First-principles data

With r2SCAN with hybrid band edges, we obtain for an InGaAs2 channel with a MgO0.61N0.26 dielectric (remark: a learned potential made the glass; this method failed its lab check) an electron barrier of 1.502 eV and a hole barrier of 1.232 eV.

Calculations on H-phase Ti2AlN(0001) on an orthorhombic ZnCl2(110) substrate with r2SCAN+rVV10 with HSE06 band edges (remark: this method failed a lab check: a barrier's change between two metals on one substrate) yield an electron barrier of 1.35 eV and a hole barrier of 4.21 eV.